Computed values

| formula | symmetry | functional | remark | result |
|---|---|---|---|---|
| SrPdSn | P6̄2m | r2SCAN meta-GGA | - | unit cell volume (Z = 3) 220.6 Å³ |
| MnNiS₂ | P4̄m2 | r2SCAN+rVV10 | - | unit cell volume 64.09 Å³; number of formula units Z 1 |
| Ti₂Nb₅ | C2/m | r2SCAN meta-GGA | - | unit cell volume (Z = 2) 248.4 Å³; volume per atom 17.74 Å³ |
| Ir₂Be₂Si | I4/mmm | r2SCAN meta-GGA | - | unit cell volume 113.3 Å³; number of atoms in the cell 10 |
| CoSeS | P2₁3 | MACE-MPA-0 (machine-learned potential) | - | unit cell volume (Z = 4) 178.7 Å³ |
| PdS₂Br₆ | P1̄ | HSE06+D3 | doubtful: it relaxed to a cell whose proportions differ from the given one's by over 8% | unit cell volume 274.9 Å³; number of atoms in the cell 9 |
| ThOsBe | I4₁md | r2SCAN+rVV10 | - | unit cell volume 223.0 Å³; number of atoms in the cell 12 |
| CaB₂C₆ | Fmm2 | r2SCAN+rVV10 | - | unit cell volume (Z = 4) 406.8 Å³; volume per atom 11.30 Å³ |
| Ti₆SiAs | Pm3̄ | HSEsol | - | unit cell volume 120.4 Å³; number of atoms in the cell 8; volume per atom 15.05 Å³ |
| V₆MoSe₁₄ | Cm | r2SCAN+D4 | - | unit cell volume (42 atoms) 863.5 Å³ |
| Ba₆SiGeO₂ | I4̄2m | PET-OMat-S (machine-learned potential) | - | unit cell volume 636.6 Å³; number of atoms in the cell 20; volume per atom 31.83 Å³ |
| FeGaBP₃O₁₂ | P6₃ | r2SCAN+U | - | unit cell volume 408.2 Å³; number of atoms in the cell 36; volume per atom 11.34 Å³ |
| Pb3Zn3Te5Se | Cm | vdW-DF2 | - | unit cell volume 932.4 Å³; number of formula units Z 2 |
| Hg₂Cd₃S₄Se | I4̄m2 | MACE-MPA-0 (machine-learned potential) | - | unit cell volume 548.1 Å³; number of formula units Z 2; volume per atom 27.41 Å³ |
| Sc2InSe | R-3m | r2SCAN meta-GGA | - | unit cell volume (hexagonal axes, Z = 3) 268.8 Å³; volume per atom 22.40 Å³ |
| Hf2Zr3C2N3 | Immm | PET-MAD-S 1.6 (machine-learned potential) | - | unit cell volume (20 atoms) 246.6 Å³ |
| Ga₅PAs₃Sb | R3m | HSE12s | - | unit cell volume (hexagonal axes, 30 atoms) 704.8 Å³ |
| Sc₃BPb | Pm3̄m | r2SCAN+rVV10 | - | unit cell volume (5 atoms) 101.8 Å³; volume per atom 20.37 Å³ |
| LiRhS₂ | P3̄m1 | AM05 | - | unit cell volume (4 atoms) 62.21 Å³ |
| C₁₄H₂₀MnN₂S₁₀ | P1̄ | rVV10 | - | unit cell volume 602.2 Å³; number of formula units Z 1; volume per atom 12.81 Å³ |
| C18H24N2O10S2 | P-1 | r2SCAN+rVV10 | - | unit cell volume 492.2 Å³; number of atoms in the cell 56; volume per atom 8.790 Å³ |
| Ca₂N | R3̄m | r2SCAN+D3(BJ) | - | unit cell volume (hexagonal axes) 212.0 Å³; number of atoms in the cell 9; volume per atom 23.56 Å³ |
| BeGaSiP3 | P1 | r2SCAN+rVV10 | - | unit cell volume (Z = 4) 424.8 Å³ |
| CdSc₂O | R3̄m | DFT (PBEsol) | - | unit cell volume (hexagonal axes, 12 atoms) 193.9 Å³ |